DFT results

Formula & Space group & Functional & Remark & Energy of mixing from Ba4SSe3 and Sr4SSe3 in the Pmmm structure [meV/atom] \\
\hline
BaSr3SSe3 & Pmmm & PBEsol+SOC & doubtful: it includes the strain energy of another functional's geometry & 14.01 \\